DFT results

r2SCAN meta-GGA run on monoclinic ZrMo2O5 [No. 12] finished: unit cell volume = 1232 Å³, number of formula units Z = 12, volume per atom = 12.83 Å³
r2SCAN+rVV10 run on Mg5In2S8 [P-3m1] finished: unit cell volume (Z = 3) = 879.3 Å³, volume per atom = 19.54 Å³
DFT (PBEsol) run on half-Heusler zirconium nickel stannide finished: unit cell volume = 223.7 Å³, number of atoms in the cell = 12, volume per atom = 18.64 Å³
MACE-MPA-0 (machine-learned potential) run on hexagonal Y3Ir2CuAl3 [No. 189] finished: unit cell volume (Z = 1) = 172.9 Å³, volume per atom = 19.21 Å³
SevenNet-l3i5 (machine-learned potential) run on rhombohedral Cd3Al2S5Se [No. 146] finished: unit cell volume (hexagonal axes, 33 atoms) = 844.2 Å³, volume per atom = 25.58 Å³
HSE06 hybrid DFT run on monoclinic MnMoBO4 [No. 4] finished: unit cell volume = 286.4 Å³, number of formula units Z = 4
r2SCAN meta-GGA run on tetragonal HfTi4N5 [No. 139] finished: unit cell volume = 200.0 Å³, number of atoms in the cell = 20
r2SCAN meta-GGA run on monoclinic Sn2CGe [No. 8] finished: unit cell volume (16 atoms) = 347.2 Å³
MACE-MPA-0 (machine-learned potential) run on cubic NbMnRhAl [No. 216] finished: unit cell volume = 229.3 Å³, number of atoms in the cell = 16
r2SCAN meta-GGA run on tetragonal Nb2VGe2 [No. 127] finished: unit cell volume (Z = 2) = 159.9 Å³, volume per atom = 15.99 Å³
r2SCAN meta-GGA run on cubic Ti3Ni3N [No. 227] finished: unit cell volume = 1316 Å³, number of atoms in the cell = 112
MACE-MPA-0 (machine-learned potential) run on Mg2ZnCdO4 [C2/m] finished: unit cell volume (16 atoms) = 172.3 Å³
WC run on cubic VMn3 [No. 221] finished: unit cell volume (4 atoms) = 44.38 Å³
r2SCAN+U run on MnPdO4 [Fdd2] finished: unit cell volume (Z = 8) = 471.8 Å³, volume per atom = 9.830 Å³
r2SCAN meta-GGA run on Zr2RhPd [Pmc21] finished: unit cell volume (8 atoms) = 148.2 Å³
PET-OMAD-S (machine-learned potential) run on trigonal InGa5As6 [No. 156] finished: unit cell volume = 283.5 Å³, number of formula units Z = 1